First-principles data

When CaAl2S4 in I422, tetragonal is calculated with revTPSS, the unit cell volume (14 atoms) is 303.8 Å³.
When AgGaO2 in P3m1 is calculated with PBEsol, the unit cell volume (4 atoms) is 52.68 Å³ and the volume per atom is 13.17 Å³.
We ran r²SCAN on K2NiF4-type Sr2RuO4 and found that its unit cell volume (14 atoms) is 192.1 Å³.
When ordered Si0.5Sn0.5 in Ama2, orthorhombic is calculated with PBEsol, the unit cell volume is 430.2 Å³ and the number of atoms in the cell is 16.
When CuNiO2 in Pmmm is calculated with PET-OMat-S (machine-learned potential), the unit cell volume is 37.87 Å³ and the number of formula units Z is 1.
We ran PBEsol on MgZn3Te4 in P-43m, cubic and found that its unit cell volume is 234.1 Å³ and its number of formula units Z is 1.
We ran PBEsol on SnWO5 in C2, monoclinic and found that its unit cell volume (28 atoms) is 332.7 Å³.
We ran WC on CdTlAsSe in R3m, rhombohedral and found that its unit cell volume (hexagonal axes, Z = 3) is 350.9 Å³.
When Ga3Al2P4Sb in R3m, rhombohedral is calculated with PBEsol, the unit cell volume (hexagonal axes) is 653.3 Å³, the number of formula units Z is 3 and the volume per atom is 21.78 Å³.
When Mg4Rh5Hg2 in P4/mmm, tetragonal is calculated with r²SCAN, the unit cell volume is 179.0 Å³ and the number of atoms in the cell is 11.
We ran r²SCAN on PbHgS2 in R-3m, rhombohedral and found that its unit cell volume (hexagonal axes, Z = 3) is 284.4 Å³.
We ran r2SCAN+rVV10 on La2Se3 in Pnma and found that its unit cell volume is 559.8 Å³ and its number of formula units Z is 4.